Computed values

C4H14ClErO9 [C2/c]
functional: DFT-HSE06
remark: 4f levels left out
calculated least direct gap: 6.97 eV

Na3PaSn2Te6 [C2/m]
functional: DFT-HSE06
calculated least direct gap: 1.48 eV
calculated band gap with spin-orbit coupling: 1.24 eV
calculated least direct gap with spin-orbit coupling: 1.30 eV

IrB [F-43m]
functional: DFT-HSE06
calculated least direct gap: 0.44 eV

monoclinic Mg3Se2S [Cc]
functional: DFT-HSE06
calculated least direct gap: 3.80 eV
density: 2.90 g/cm³
energy above competing phases: 15 meV/atom

orthorhombic Cs3Cu2Cl7 [Ccce]
functional: DFT-HSE06
calculated least direct gap: 2.60 eV

orthorhombic BiIn2RuO8 [Cmmm]
functional: DFT-r2SCAN
calculated least direct gap: 0.28 eV
calculated band gap with spin-orbit coupling: 0.27 eV

CsTlTe [C2/m]
functional: DFT-HSE06
calculated least direct gap: 1.92 eV
calculated band gap with spin-orbit coupling: 1.55 eV
calculated least direct gap with spin-orbit coupling: 1.76 eV

monoclinic RbAl(SO4)2 [C2/m]
functional: DFT-HSE06
calculated least direct gap: 7.76 eV
calculated band gap with spin-orbit coupling: 7.72 eV